Computed values

compound	symmetry	functional	result
C4H12ClP	P63mc	r2SCAN+rVV10	conventional cell volume 370.4 Å³; number of atoms in the cell 36
Ag5Ge2	R-3m	MACE-MPA-0 (machine-learned potential)	conventional cell volume (hexagonal axes) 398.5 Å³; number of atoms in the cell 21